FeAm3O6 (space group #36) by r2SCAN+U → CBM effective mass 11.00 m₀
Nd5Tc2O12 (space group #12) by r2SCAN → CBM effective mass 19.00 m₀
Rb3Rh2O4 (space group #63) by r2SCAN → CBM effective mass 9.90 m₀
Rb2K2CdP2 (space group #166) by r2SCAN → CBM effective mass 0.28 m₀